crystal	symmetry	case	method	remark	enthalpy of formation [eV/atom]
Pb3SeTe2	P-3m1	-	WC	-	-0.47
Ir2Rh4Al3Ga3	Pmmm	2 + 2 superlattice	r2SCAN+SOC	doubtful: it includes the strain energy of another functional's geometry	-0.86
hexagonal P1 Pd1 Sm1	P6$_{3}$/mmc	-	r2SCAN	-	-1.40
double perovskite Ba$_{2}$YSbO$_{6}$	Fm$\bar{3}$m	-	PBEsol	-	-2.83
tetragonal Mn4 Ti5	I4/mmm	-	PBEsol	-	-0.21
MnTe2O5	Pbcn	-	r2SCAN+U	-	-1.43
tetragonal SiSe (silicon monoselenide)	P4$_{2}$/ncm	-	r2SCAN+rVV10	-	-0.35
orthorhombic Gd2 Ni1 Pt2 Sn3 Y1	Amm2	-	r2SCAN	-	-1.01